{"formula": "Ag₄PuF₁₀", "sg": "I4/m, tetragonal", "xc": "r²SCAN+U", "ΔE_hull [meV/atom]": 23, "density of states at the Fermi energy [per eV per atom]": 0.47, "bare Sommerfeld coefficient [mJ/(mol K²)]": 16.7, "theoretical density [g/cm³]": 6.82, "density of states at the Fermi level with spin-orbit coupling [per eV per atom]": 0.48}
{"formula": "Sr₅ZnIn₄", "sg": "P4/mmm, tetragonal", "xc": "DFT (r2SCAN)", "ΔE_hull [meV/atom]": 34, "cohesive energy per atom [eV per atom]": 2.47, "density of states at the Fermi energy [per eV per atom]": 0.56, "bare Sommerfeld coefficient [mJ/(mol K²)]": 13.1, "theoretical density [g/cm³]": 4.90}
{"formula": "ScSi₃N₅", "sg": "P2₁/m, monoclinic", "xc": "PET-MAD, harmonic, on a structure that the potential relaxed and DFT didn't", "ω_upper/ω_lower of the lowest phonon gap (MLIP, 1 if none)": 1.02, "vibrational zero-point energy calculated with a machine learning force field [meV/atom]": 103.1, "vibrational entropy at 298 K from a machine-learning potential [J/(mol K)]": 94.5}
{"formula": "CoPd₃Se₈", "sg": "C2/m, monoclinic", "xc": "r²SCAN+rVV10", "ΔE_hull [meV/atom]": 4, "cohesive energy per atom [eV per atom]": 3.66, "density of states at the Fermi energy [per eV per atom]": 0.25, "bare Sommerfeld coefficient [mJ/(mol K²)]": 7.2, "theoretical density [g/cm³]": 7.20}
{"formula": "Sr₂NiZn₆", "sg": "P3̄m1, trigonal", "xc": "DFT (r2SCAN)", "ΔE_hull [meV/atom]": 116, "cohesive energy per atom [eV per atom]": 2.04, "density of states at the Fermi energy [per eV per atom]": 0.44, "bare Sommerfeld coefficient [mJ/(mol K²)]": 9.45, "theoretical density [g/cm³]": 5.89}
{"formula": "CuRhAl₃", "sg": "P3m1, trigonal", "xc": "PBEsol+DMFT", "γ [mJ/(mol K²)]": 2.920}
{"formula": "InPO₄ (indium phosphate)", "sg": "I4₁/amd, tetragonal", "xc": "PET-OMAD-S (machine-learned potential)", "αV/3 (300 K) [ppm/°C]": 6.892, "linear thermal expansion coefficient perpendicular to the c axis at 300 K [ppm/°C]": 8.042, "CTE ∥ c at 300 K [ppm/°C]": 4.591, "mean Gruneisen parameter ⟨γ⟩ (300 K)": 1.119, "heat capacity Cp at 300 K [J/(mol K)]": 103.02, "entropy S at T = 298.15 K [J/(mol K)]": 102.12}
{"formula": "LaMg₅Ru₂", "sg": "P4₂/ncm, tetragonal", "xc": "DFT (r2SCAN)", "ΔE_hull [meV/atom]": 24, "cohesive energy per atom [eV per atom]": 3.27, "density of states at the Fermi energy [per eV per atom]": 0.42, "bare Sommerfeld coefficient [mJ/(mol K²)]": 8.00, "theoretical density [g/cm³]": 4.55}